Computed values

According to r2SCAN, La2AgAu4Ga3 (P-4m2) has a cell volume V of 213.3 Å³ and a number of formula units Z of 1.

At the PBEsol level, orthorhombic MgHfPt<sub>2</sub>SbAs (Fdd2, orthorhombic) shows a cell volume V (Z = 8) of 956.0 Å³ and a volume per atom of 19.92 Å³.

At the r2SCAN level, rhombohedral TaTi<sub>3</sub>V<sub>6</sub>W<sub>2</sub> (R3m, rhombohedral) shows a cell volume V (hexagonal axes) of 552.0 Å³, a number of formula units Z of 3 and a volume per atom of 15.33 Å³.

At the r2SCAN level, monoclinic Cu<sub>2</sub>CrO<sub>5</sub> (C2/c, monoclinic) shows a cell volume V (Z = 4) of 363.8 Å³.